DFT results

r2SCAN+rVV10 run on tetragonal Hf2OsBr2 (I4/mmm, tetragonal) finished: unit cell volume = 209.1 Å³, number of atoms in the cell = 10, volume per atom = 20.91 Å³
HSE run on tetragonal copper aluminum ditelluride (CuAlTe2) (I-42d, tetragonal) finished: unit cell volume = 441.9 Å³, number of atoms in the cell = 16
PET-OMat-S+D3(BJ) (machine-learned potential) run on Cd3Hg2S4Te (R3m) finished: unit cell volume (hexagonal axes) = 814.0 Å³, number of formula units Z = 3, volume per atom = 27.13 Å³
GGA-PBE run on tetragonal Mo5PtB2 (I4/mcm, tetragonal) finished: unit cell volume = 426.9 Å³, number of formula units Z = 4
r2SCAN+rVV10 run on LiCuS (P4/nmm) finished: unit cell volume (6 atoms) = 85.20 Å³, volume per atom = 14.20 Å³
r²SCAN run on monoclinic Cr4Mn2Zn3C3 (C2/c, monoclinic) finished: unit cell volume = 562.6 Å³, number of atoms in the cell = 48
GGA-PBE run on tetragonal K3Re2OBr10 (I4/mmm, tetragonal) finished: unit cell volume = 1043 Å³, number of formula units Z = 2, volume per atom = 32.59 Å³
DFT-LDA run on α-tellurium dioxide (P41212, tetragonal) finished: unit cell volume = 164.2 Å³, number of atoms in the cell = 12, volume per atom = 13.68 Å³